When VPd$_2$Ag (P4/mmm) is calculated with r²SCAN, the energy above hull is 37 meV/atom, the cohesive energy is 4.13 eV/atom, the states at Fermi level is 0.83 per eV per atom, the unenhanced Sommerfeld coefficient is 7.88 mJ/(mol K²) and the density is 10.1 g/cm³. When CoRh$_3$S$_8$ (R$\bar{3}$m) is calculated with PBEsol+DMFT, the electronic heat capacity coefficient γ is 22.79 mJ/(mol K²).